r²SCAN+rVV10 run on La6PtP2Se3 [C2/m] finished: mean Bader charge on lanthanum atoms = 1.62 e, mean Bader charge on platinum atoms = -1.82 e, mean Bader charge on phosphorus atoms = -1.84 e, mean Bader charge on selenium atoms = -1.41 e